Calculated properties

r²SCAN+rVV10 predicts that Cs1 O8 Re2 Tl1 (P-3m1, no. 164) has an E_hull of 71 meV per atom, a cohesive energy Ec of 5.28 eV per atom, a calculated density of 4.78 g/cm^3 and a formation energy per atom including spin-orbit coupling of -1.763 eV per atom. r²SCAN+U gives Br6 Ce1 In3 (P21/c, no. 14) an E_hull of 35 meV per atom and a calculated density of 4.32 g/cm^3. r²SCAN+rVV10 gives F6 Os1 (Pnma, no. 62) an E_hull of 0.0 meV per atom, a cohesive energy Ec of 3.90 eV per atom, a calculated density of 5.48 g/cm^3, a formation energy per atom including spin-orbit coupling of -1.923 eV per atom and an E_coh (SOC) of 3.86 eV per atom. Experimentally, it has a density of 5.1 g/cm³ (orthorhombic). r²SCAN+rVV10 gives C3H8O6P2Zn (P21/c, no. 14) an E_hull of 41 meV per atom, a cohesive energy Ec of 4.49 eV per atom and a calculated density of 2.34 g/cm^3. r²SCAN+rVV10 predicts that Ge3 Se1 Te2 (P-3m1, no. 164) has an E_hull of 64 meV per atom, a cohesive energy Ec of 3.38 eV per atom, a calculated density of 6.21 g/cm^3 and a formation energy per atom including spin-orbit coupling of -0.056 eV per atom. r²SCAN+rVV10 predicts that Ag2 Rb2 S3 Se1 Zr1 (P1, no. 1) has an E_hull of 39 meV per atom, a cohesive energy Ec of 4.05 eV per atom and a calculated density of 4.37 g/cm^3. r²SCAN+U predicts that SrCo2(PO4)2·2H2O (C2/m, no. 12) has an E_hull of 9 meV per atom and a calculated density of 3.87 g/cm^3. r²SCAN+rVV10 predicts that Am(NO3)(SO4)·3H2O (P21/m, no. 11) has an E_hull of 0.0 meV per atom, a cohesive energy Ec of 4.18 eV per atom, a calculated density of 4.03 g/cm^3 and a formation energy per atom including spin-orbit coupling of -1.400 eV per atom. r2SCAN meta-GGA predicts that Cd2 H8 K1 Rb3 (P-3m1, no. 164) has an E_hull of 22 meV per atom, a cohesive energy Ec of 1.92 eV per atom and a calculated density of 3.03 g/cm^3. r²SCAN+rVV10 gives C12H14O2 (P-1) an E_hull of 168 meV per atom, a cohesive energy Ec of 4.85 eV per atom and a calculated density of 1.32 g/cm^3. r²SCAN+rVV10 predicts that Sr2InSbSe5 (Cmc21) has an E_hull of 7 meV per atom, a cohesive energy Ec of 3.88 eV per atom, a calculated density of 5.38 g/cm^3 and a formation energy per atom including spin-orbit coupling of -1.339 eV per atom. r²SCAN+rVV10 predicts that Ge1 Hg1 K2 Se4 (I-42m, no. 121) has an E_hull of 0.0 meV per atom, a cohesive energy Ec of 3.02 eV per atom, a calculated density of 5.12 g/cm^3 and a formation energy per atom including spin-orbit coupling of -0.839 eV per atom. r²SCAN+rVV10 gives Nb1 S2 Se2 Tl3 (Fmm2, no. 42) an E_hull of 13 meV per atom, a cohesive energy Ec of 3.90 eV per atom, a calculated density of 6.61 g/cm^3 and a formation energy per atom including spin-orbit coupling of -0.671 eV per atom. r²SCAN+U predicts that F4 H1 Pu1 (Cmcm, no. 63) has an E_hull of 54 meV per atom and a calculated density of 6.36 g/cm^3. r²SCAN+rVV10 gives Ag1 Br5 Rb1 Y1 (C2/c, no. 15) an E_hull of 48 meV per atom, a cohesive energy Ec of 3.63 eV per atom and a calculated density of 4.13 g/cm^3. r²SCAN+rVV10 gives K2TcOCl5 (Pnma) an E_hull of 50 meV per atom, a cohesive energy Ec of 3.67 eV per atom and a calculated density of 2.88 g/cm^3. r2SCAN meta-GGA predicts that TlAgMgF6 (P42nm) has an E_hull of 47 meV per atom, a cohesive energy Ec of 3.72 eV per atom, a calculated density of 5.75 g/cm^3 and a formation energy per atom including spin-orbit coupling of -2.379 eV per atom. r²SCAN+rVV10 predicts that Cs3 Se6 Sr2 U1 (C2/m, no. 12) has an E_hull of 0.0 meV per atom, a cohesive energy Ec of 4.19 eV per atom, a calculated density of 5.12 g/cm^3 and a formation energy per atom including spin-orbit coupling of -1.833 eV per atom. r2SCAN meta-GGA gives B1 O8 Rb1 S2 (P4/ncc, no. 130) an E_hull of 0.0 meV per atom, a cohesive energy Ec of 4.77 eV per atom and a calculated density of 2.96 g/cm^3. r²SCAN+rVV10 predicts that C26H14F4I2N6 (P-1, no. 2) has an E_hull of 367 meV per atom, a cohesive energy Ec of 5.22 eV per atom, a calculated density of 2.09 g/cm^3 and a formation energy per atom including spin-orbit coupling of -0.058 eV per atom. r²SCAN+rVV10 gives C4H18Cl6Hg3N2O2S2 (P-1, no. 2) an E_hull of 63 meV per atom, a cohesive energy Ec of 3.39 eV per atom, a calculated density of 3.63 g/cm^3 and a formation energy per atom including spin-orbit coupling of -0.568 eV per atom. r²SCAN+rVV10 predicts that C6H9BrN2O6P2 (P-1) has an E_hull of 213 meV per atom, a cohesive energy Ec of 4.70 eV per atom and a calculated density of 2.07 g/cm^3. r2SCAN meta-GGA predicts that La6CrSn2S14 (P1) has an E_hull of 23 meV per atom, a cohesive energy Ec of 5.13 eV per atom, a calculated density of 4.64 g/cm^3 and a formation energy per atom including spin-orbit coupling of -1.868 eV per atom. r2SCAN meta-GGA predicts that Bi1 La3 O6 (R-3, no. 148) has an E_hull of 56 meV per atom, a cohesive energy Ec of 6.17 eV per atom, a calculated density of 6.61 g/cm^3 and a formation energy per atom including spin-orbit coupling of -3.006 eV per atom.